Calculated properties

Q: What does DFT (r2SCAN) give for Ce2NiAs2 (space group P63/mmc)?
A: The volume of the unit cell (Z = 2) is 228.7 Å³.

Q: What does r²SCAN+rVV10 give for AuNi4Hf (space group F-43m, #216)?
A: The volume of the unit cell (24 atoms) is 304.4 Å³ and the volume per atom is 12.68 Å³.

Task: estimate the vdW-DF2 result for cubic Heusler GaMnNi2.
Answer: volume of the unit cell (Z = 4) 211.0 Å³

Task: estimate the DFT (PBEsol) result for FeRuBi2O6 (space group R3, #146).
Answer: volume of the unit cell (hexagonal axes, 30 atoms) 363.3 Å³ and volume per atom 12.11 Å³

Task: estimate the DFT (LDA) result for PtIrW2 (space group P4/mmm, #123).
Answer: volume of the unit cell 58.49 Å³, number of formula units Z 1 and volume per atom 14.62 Å³

Task: estimate the PET-OMat-S (machine-learned potential) result for Ga6Zn3Nb4Si3 (space group Pmm2, #25).
Answer: volume of the unit cell 248.6 Å³ and number of atoms in the cell 16

Task: estimate the r²SCAN+U result for MnCuCl3 (space group R-3, #148).
Answer: volume of the unit cell (hexagonal axes, Z = 6) 658.2 Å³

Q: What does hybrid DFT (HSE06) give for MoLiNa2O3F3 (space group R3, #146)?
A: The volume of the unit cell (hexagonal axes) is 374.2 Å³ and the number of atoms in the cell is 30.

Q: What does DFT (r2SCAN) give for Rb2AlBO4 (space group F-43m)?
A: The volume of the unit cell (32 atoms) is 416.3 Å³.

Q: What does TM give for Sn2CuAg2Ni (space group Immm, #71)?
A: The volume of the unit cell (12 atoms) is 208.1 Å³ and the volume per atom is 17.34 Å³.

Q: What does r²SCAN+U give for KLaCoO4 (space group P4/nmm)?
A: The volume of the unit cell is 193.8 Å³ and the number of atoms in the cell is 14.

Q: What does DFT (r2SCAN) give for SnAu4Ca3 (space group R-3m, #166)?
A: The volume of the unit cell (hexagonal axes, Z = 3) is 541.9 Å³.

Q: What does vdW-DF give for wurtzite SiGe?
A: The volume of the unit cell is 92.99 Å³ and the number of formula units Z is 2.

Task: estimate the DFT (PBEsol) result for NiTaB (space group Cmcm, #63).
Answer: volume of the unit cell (Z = 4) 130.4 Å³ and volume per atom 10.87 Å³

Task: estimate the DFT (r2SCAN) result for Ta2Mo3 (space group P4/mmm).
Answer: volume of the unit cell 164.4 Å³, number of formula units Z 2 and volume per atom 16.44 Å³

Task: estimate the r²SCAN+rVV10 result for NpCaK2Se4 (space group P2/m, #10).
Answer: volume of the unit cell 234.4 Å³ and number of formula units Z 1